YMg5SiH in P4/nmm
functional: r2SCAN
conventional cell volume (16 atoms): 309.3 Å³